Calculated properties

We ran PBE on orthorhombic YPdIn in Pnma, #62 and found that its density is 7.70 g/cm³, its cohesive energy is 4.20 eV/atom and its states at Fermi level is 0.52 per eV per atom.